monoclinic La5YN5 (#12) was studied in r2SCAN, where its elastic tensor component C44 equals 62.6 GPa, its elastic tensor component C55 equals 66.8 GPa, its elastic tensor component C66 equals 63.5 GPa, its elastic tensor component C15 equals -2.8 GPa, its elastic tensor component C25 equals 0.9 GPa and its elastic tensor component C35 equals 0.2 GPa.
Within r2SCAN+U, rhombohedral KFe3(SO4)2(OH)6 (#166) is found to have a 1D u_rms(K) at 298 K of 0.125 angstrom, a 1D u_rms(Fe) at 298 K of 0.080 angstrom, a 1D u_rms(H) at 298 K of 0.156 angstrom, a 1D u_rms(S) at 298 K of 0.080 angstrom and a 1D u_rms(O) at 298 K of 0.102 angstrom.
trigonal BaGeMoO6 (#149) was studied in r2SCAN shifted to the HSE06 gap, where its E_onset (direct absorption, α = 1/μm) equals 3.71 eV, its calculated E_onset − Eg equals 0.66 eV, its E_onset (direct absorption, α = 10/μm) equals 4.12 eV, its coefficient of direct absorption for 589 nm light equals 0.00 per μm and its photovoltaic efficiency limit of a 0.5 μm film from direct optical transitions equals 0.7 %.
Within PBEsol, orthorhombic CdZn3SeTe3 (#38) (remark: without LO-TO splitting) is found to have a maximum zone-center phonon frequency (no LO-TO splitting) of 182 1/cm.
Within r2SCAN+rVV10, amorphous Ag25Ge9Sb14Te52 (at.%) (remark: a learned potential made the glass; this method failed its lab check; its conductivities tend to be low) is found to have an Allen-Feldman thermal conductivity at 600 K of 0.174 W/mK.
rhombohedral Rb2Mg3PaF12 (#166) was studied in r2SCAN, where its E_hull equals 43 meV atom⁻¹, its cohesive energy equals 5.03 eV per atom, its mass density equals 4.45 g/cm^3 and its formation energy with SOC equals -3.725 eV per atom.
Within r2SCAN, the (211) cubic Cs9Tl4O3 surface (#197) (outermost layer 2 Cs, subsurface O and, on the other side, outermost layer Cs, subsurface Cs and Tl) is found to have an average surface energy of the two slab faces of 0.21 J m⁻² and an average isotropic surface stress (positive = tensile) of 0.2 N/m.
Within PBEsol, ScPt2Pb (Fm-3m) (on the lattice of ScCo2Pb) (remark: without LO-TO splitting) is found to have a maximum zone-center phonon frequency (no LO-TO splitting) of 275 1/cm.